Simulation summary

We ran r2SCAN+rVV10 on C16H16BLiO20 in I-4 and found that its V_zz(Li) is 0.009 ×10²¹ V/m², its asymmetry parameter η of the Li EFG tensor is 0.00, its Li quadrupolar coupling constant C_Q (absolute value) is 0.0085 MHz, its frequency of the uppermost Li NQR line is 0.0042 MHz, its V_zz(B) is -0.48 ×10²¹ V/m² and its asymmetry parameter η of the B EFG tensor is 0.00.
When C12H12AlCl2N in P21 is calculated with r2SCAN+rVV10, the m_e* is 5.00 m_e.
When Cs3KAu2Br2 in P4/mmm is calculated with an optimally tuned hybrid with spin-orbit coupling, the calculated band gap is 1.6 eV.
We ran hybrid DFT (HSE06) on K3LaBi2O6 in P-3m1 and found that its calculated band gap is 4.2 eV.
We ran DFT (PBEsol) on Nb4Pd3 in P6/mmm and found that its stiffness matrix element C33 is 410.4 GPa, its stiffness matrix element C44 is 77.47 GPa, its Poisson's ratio (Voigt–Reuss–Hill average) is 0.284, its polycrystalline P-wave velocity is 5.977 km/s, its transverse sound velocity v_t of the polycrystalline aggregate is 3.280 km/s and its θ_D from elastic constants is 429.3 K.
We ran DFT (r2SCAN) on Th2Cu2Au in P4/mbm and found that its net magnetization is 0.0 Bohr magnetons per atom.
When a film of tetragonal MoO2(100) on monoclinic SrSiO3(10-1) is calculated with r2SCAN+rVV10 with HSE06 band edges (remark: this method failed a lab check: a barrier's change between two metals on one substrate), the n-type barrier height is 2.57 eV and the p-type barrier height is 3.89 eV.
We ran r2SCAN+rVV10 on TlPSe2S in Immm and found that its calculated minimum direct band gap is 1.25 eV and its calculated energy gap including spin-orbit interaction is 1.24 eV.
We ran DFT (r2SCAN) on Ce3Pu2O9 in I-4m2 and found that its shortest Pu–O bond length is 2.20 Å and its shortest Ce–O bond length is 2.29 Å.
We ran r2SCAN+rVV10 with HSE06 band edges on F-43m ScNiSb(110) on Fd-3m ZnRh2O4(110) and found that its valence band offset of ScNiSb with respect to ZnRh2O4 is 1.95 eV and its conduction band offset of ScNiSb with respect to ZnRh2O4 is -0.624 eV.
When La5Sn3 in P6_3/mcm is calculated with DFT (r2SCAN), the shear modulus μ is 26.3 GPa, the tensile modulus is 66.7 GPa, the Poisson ratio (ν) is 0.27, the crystal density is 6.27 g/cm^3, the incompressibility K is 47.3 GPa and the A^U is 0.10.
We ran DFT (r2SCAN) on BaSn3 in R-3m and found that its unscreened free-carrier plasma energy ħω_p is 3.21 eV, its minimum unscreened plasma energy over polarizations is 2.68 eV, its lowest plasmon energy is 11.61 eV, its LSPR quality factor −ε′/ε″ (λ = 633 nm) is 0.25, its solar absorptance of an opaque sample is 36 % and its daylight transmittance of a 10 nm film is 21 %.
When UHf3C4 in R-3m is calculated with DFT (r2SCAN), the volume is 13 Å3/atom.
When NbPt4 in Imma is calculated with DFT (r2SCAN), the heat of formation is -0.5 eV atom⁻¹.
When Sr3Ga2S6 in C2/c is calculated with DFT (r2SCAN), the m_e* is 0.85 m_e.
We ran DFT (PBEsol) on Zr4HfC4 in I4/m and found that its heat of formation is -0.9 eV atom⁻¹.